Computed values

- Ti3MoC4 [C2/m]: DFT (PBEsol) unit-cell volume 158.4 Å³, number of formula units Z 2, volume per atom 9.900 Å³